DFT results

At the harmonic phonons (r2SCAN+U, with PBEsol+U's Born charges) level, MgW₄O₁₂ (space group P1, No. 1) shows a S_vib (298 K, r2SCAN+U) of 313 J/(mol K), a r2SCAN+U harmonic constant-volume heat capacity at 298 K of 314 J/(mol K), a lowest vibrational frequency among modes that double the unit cell (r2SCAN with Hubbard U, negative for an unstable mode) of 42 1/cm, a r2SCAN+U top-to-bottom frequency ratio of the first phonon gap (1 if gapless) of 1.02, a max. phonon frequency at q = 0 (r2SCAN+U, without NAC) of 969 1/cm and an imaginary soft-mode frequency from r2SCAN with a Hubbard U correction (most negative value, 0 if none) of 0 1/cm.
According to PBEsol+DMFT, W₂MoSi₂ (space group P4/mbm, No. 127) has a Sommerfeld constant of 7.520 mJ/(mol K²).
According to r²SCAN, Ca₃AsN (space group Pnma, No. 62) has a vib. entropy (50 K) of 14.5 J/(mol K), a vib. entropy (100 K) of 48.0 J/(mol K), a vib. entropy (200 K) of 106.5 J/(mol K), a vib. entropy (298 K) of 149.0 J/(mol K), a vib. entropy (600 K) of 231.0 J/(mol K) and a vib. entropy (1000 K) of 294.0 J/(mol K).
At the PBEsol+DMFT level, YRhCoP₂ (space group I4̄m2, No. 119) (on the lattice of CaRhCoP2) shows a Sommerfeld constant of 16.610 mJ/(mol K²).
According to r2SCAN+rVV10, BaSr₃Pd₂ (space group C2/m, No. 12) has a convex hull distance ΔE_hull of 22 meV per atom, a cohesive energy of 3.24 eV atom⁻¹, a DOS(EF) of 0.43 per eV per atom, a bare Sommerfeld coefficient of 6.12 mJ/(mol K²) and a ρ_calc of 4.50 g/cm^3.
At the PBEsol+DMFT level, VRhPd₆ (space group P4/mmm, No. 123) shows a Sommerfeld constant of 30.544 mJ/(mol K²).
At the r²SCAN level, Sr₂BN₂F (space group Pnma, No. 62) shows a heat capacity at 50 K and constant volume of 25.2 J/(mol K), a heat capacity at 100 K and constant volume of 63.6 J/(mol K), a heat capacity at 200 K and constant volume of 101.4 J/(mol K), a heat capacity at 298 K and constant volume of 116.4 J/(mol K), a heat capacity at 600 K and constant volume of 135.0 J/(mol K) and a heat capacity at 1000 K and constant volume of 142.8 J/(mol K).
At the PBEsol+DMFT level, the (100) surface of MoIr2Co (space group I4/mmm) (5.7 Å film) shows a Sommerfeld constant of 40.64 mJ/(mol K²).
At the r²SCAN level, Sr₃Au₄ (space group R3̄, No. 148) shows a convex hull distance ΔE_hull of 21 meV per atom, a cohesive energy of 3.52 eV atom⁻¹, a DOS(EF) of 0.41 per eV per atom, a bare Sommerfeld coefficient of 6.79 mJ/(mol K²), a ρ_calc of 9.28 g/cm^3 and a formation energy per atom including spin-orbit coupling of -0.771 eV atom⁻¹.
According to r²SCAN, CoRh₄Ge₂ (space group R3̄m, No. 166) has a convex hull distance ΔE_hull of 39 meV per atom, a cohesive energy of 5.26 eV atom⁻¹, a DOS(EF) of 0.35 per eV per atom, a bare Sommerfeld coefficient of 5.67 mJ/(mol K²) and a ρ_calc of 10.28 g/cm^3.
According to r2SCAN, quasi-harmonic to first order, at constant pressure, with the electrons' part, if any, ScZr₃N₄ (space group Pm3̄m, No. 221) has a heat capacity at constant pressure at 300 K (r2SCAN) of 160.8 J/(mol K).
According to r2SCAN+U, Mn₇Fe(PO₄)₁₂ (space group P1, No. 1) has a convex hull distance ΔE_hull of 97 meV per atom, a DOS(EF) of 0.33 per eV per atom, a bare Sommerfeld coefficient of 52.4 mJ/(mol K²) and a ρ_calc of 3.38 g/cm^3.
According to PBEsol+DMFT, Sc2Mo2C3 (space group C2/m) has a Sommerfeld constant of 6.657 mJ/(mol K²).
At the PET-OMAD-S (machine-learned potential) level, HfRu₂TiO₈ (space group Cmm2, No. 35) shows a wavenumber of the lowest-lying optical phonon at the Brillouin zone centre (negative if imaginary) of 96.28 1/cm, an orientation-averaged linear thermal expansion coefficient αL(300 K) of 3.967 ppm/K, a Grüneisen constant γ at 300 K of 0.967, a Cp (300 K) of 231.7 J/(mol K) and an entropy at 298.15 K of 224.4 J/(mol K).
According to r²SCAN, YPdZn₂ (space group Cmcm, No. 63) has a convex hull distance ΔE_hull of 19 meV per atom, a cohesive energy of 3.41 eV atom⁻¹, a DOS(EF) of 0.54 per eV per atom, a bare Sommerfeld coefficient of 5.08 mJ/(mol K²) and a ρ_calc of 7.46 g/cm^3.
Measurements on Ga2O3 (C2/m) find a heat capacity of 91.8 J/(mol K) (298 K). At the r2SCAN, harmonic, at constant volume level, β-Ga2O3 (space group C2/m) shows a harmonic phonon specific heat Cph at 298 K using the r2SCAN functional of 91.0 J/(mol K).
According to r²SCAN, MgCu₄P₂ (space group P4₂/mnm, No. 136) has a convex hull distance ΔE_hull of 10 meV per atom, a cohesive energy of 3.70 eV atom⁻¹, a DOS(EF) of 0.14 per eV per atom, a bare Sommerfeld coefficient of 2.38 mJ/(mol K²) and a ρ_calc of 5.97 g/cm^3.
At the a learned potential, harmonic, at constant volume, without any electrons' part, on a structure that the potential relaxed and DFT didn't level, calcium pyrotantalate (Ca2Ta2O7) (space group C2/m, No. 12) shows a harmonic phonon heat capacity at 298 K calculated with a machine-learned potential of 209 J/(mol K).
According to r2SCAN+rVV10, BiGa₂AlSe₆ (space group C2/c, No. 15) has a heat capacity at 50 K and constant volume of 95 J/(mol K), a heat capacity at 100 K and constant volume of 167 J/(mol K), a heat capacity at 200 K and constant volume of 219 J/(mol K), a heat capacity at 298 K and constant volume of 234 J/(mol K), a heat capacity at 600 K and constant volume of 245 J/(mol K) and a heat capacity at 1000 K and constant volume of 248 J/(mol K).
At the PBEsol+DMFT level, the (101) surface of LaRhAsF (space group P4/nmm) (10.9 Å film) shows a Sommerfeld constant of 3.228 mJ/(mol K²).
According to PBEsol+DMFT, CsCl-type RhIn (space group Pm-3m) has a Sommerfeld constant of 4.450 mJ/(mol K²).
At the r²SCAN level, amorphous Fe₀.₅₆Ga₀.₀₉B₀.₃₅ (remark: a learned potential made the glass) shows a vibrational entropy at 300 K of 2.69 k_B per atom and a zero-point energy per atom of 58.4 meV per atom.
At the r²SCAN level, HfCoGa (space group P-62m) shows a vib. entropy (50 K) of 8.4 J/(mol K), a vib. entropy (100 K) of 31.8 J/(mol K), a vib. entropy (200 K) of 72.0 J/(mol K), a vib. entropy (298 K) of 99.6 J/(mol K), a vib. entropy (600 K) of 150.3 J/(mol K) and a vib. entropy (1000 K) of 188.1 J/(mol K).
At the r²SCAN level, calcium iridate (CaIrO3) (space group R3̄c, No. 167) shows a convex hull distance ΔE_hull of 81 meV per atom, a cohesive energy of 5.36 eV atom⁻¹, a DOS(EF) of 0.32 per eV per atom, a bare Sommerfeld coefficient of 3.70 mJ/(mol K²), a ρ_calc of 8.09 g/cm^3 and a formation energy per atom including spin-orbit coupling of -1.850 eV atom⁻¹.
At the r²SCAN level, Ni₉CuSi₂ (space group P4/mmm, No. 123) shows a convex hull distance ΔE_hull of 34 meV per atom, a cohesive energy of 4.85 eV atom⁻¹, a DOS(EF) of 0.77 per eV per atom, a bare Sommerfeld coefficient of 21.7 mJ/(mol K²) and a ρ_calc of 8.52 g/cm^3.
At the r2SCAN+rVV10 level, NaC₆O₂Br₄ (space group P2₁/c, No. 14) shows a heat capacity at 50 K and constant volume of 66 J/(mol K), a heat capacity at 100 K and constant volume of 120 J/(mol K), a heat capacity at 200 K and constant volume of 178 J/(mol K), a heat capacity at 298 K and constant volume of 212 J/(mol K), a heat capacity at 600 K and constant volume of 272 J/(mol K) and a heat capacity at 1000 K and constant volume of 300 J/(mol K).
At the r²SCAN level, Cu₆Sn₅:Au (5 Au_Cu per 12 Cu sites) shows a volume change on formation from the elements of -3.10 %, a formation energy of -0.0977 eV/atom and an E_hull (compound itself excluded from the hull) of 0.019 eV/atom.
According to GGA-PBEsol, Al₆PAs₄Sb (space group Pmm2, No. 25) has a wavenumber of the lowest-lying optical phonon at the Brillouin zone centre (negative if imaginary) of 53.21 1/cm, an orientation-averaged linear thermal expansion coefficient αL(300 K) of 2.933 ppm/K, a Grüneisen constant γ at 300 K of 0.400, a Cp (300 K) of 264.1 J/(mol K) and an entropy at 298.15 K of 342.0 J/(mol K).
At the PET-MAD, harmonic, on a structure that the potential relaxed and DFT didn't level, HfAgSn₂ (space group P4/nmm, No. 129) shows an upper-to-lower edge frequency ratio of the lowest phonon band gap (machine-learning potential, 1 if no gap) of 1, a zero-point energy from a machine-learned potential of 21.3 meV per atom and a S_vib (298 K, MLIP) of 166.8 J/(mol K).
According to r²SCAN, Pd2Ag (space group C2/m) has a convex hull distance ΔE_hull of 30 meV per atom, a cohesive energy of 3.71 eV atom⁻¹, a DOS(EF) of 0.95 per eV per atom, a bare Sommerfeld coefficient of 6.69 mJ/(mol K²) and a ρ_calc of 11.32 g/cm^3.
According to r2SCAN+rVV10, La₂ZnBi₄ (space group P4̄m2, No. 115) has a convex hull distance ΔE_hull of 0.0 meV per atom, a cohesive energy of 3.68 eV atom⁻¹, a DOS(EF) of 0.32 per eV per atom, a bare Sommerfeld coefficient of 5.39 mJ/(mol K²), a ρ_calc of 9.20 g/cm^3 and a formation energy per atom including spin-orbit coupling of -0.773 eV atom⁻¹.
According to r²SCAN, Cu₅Sn₄:Pb (2 Pb_Sn per 12 Sn sites) has a volume change on formation from the elements of -5.74 %, a formation energy of -0.00362 eV/atom and an E_hull (compound itself excluded from the hull) of 0.035 eV/atom.